{"compound": "NaHg2InS4", "space_group": "I-42m, no. 121", "system": "(001) surface plane", "method": "r2SCAN+rVV10", "surface energy σ [J/m2]": 0.26}
{"compound": "Hf3V2Si3", "space_group": "P63/mcm, no. 193", "system": "(10-12) surface plane", "method": "r²SCAN", "surface energy σ [J/m2]": 2.36}
{"compound": "Co6InGa3Al2", "space_group": "Cm", "method": "PBEsol+SOC", "density of states within about 0.4 eV of the Fermi energy [states/eV per atom]": 0.618}
{"compound": "ordered Zr2.5Ti0.5Si2", "space_group": "P4/m, no. 83", "method": "PET-OMAD-S (machine-learned potential)", "shear modulus (VRH average) [GPa]": 70.87, "Young's modulus E in the Hill approximation [GPa]": 178.0, "highest zone-center phonon frequency of the computed cell [cm^-1]": 403.0, "E_mix (ref. Ti3Si2 and Zr3Si2, both P4/mbm) [meV/atom]": -0.061, "Voigt-Reuss-Hill Poisson ratio ν_VRH": 0.256, "polycrystalline P-wave velocity [km s⁻¹]": 6.118}